Simulation summary

r²SCAN gives Ti₄MoAs₄ [No. 87] a net moment of 0.00 μB per atom. r2SCAN+U predicts that LiMnCl₄ [No. 43] has a net moment of 0.67 μB per atom.